GaAlBAs$_3$ [Pm], Se on the As site (site 6 of 6), site fraction 1/24
functional: GGA-PBEsol
remark: doubtful
mean dopant–neighbour distance over the 2 closest atoms: 2.222 angstrom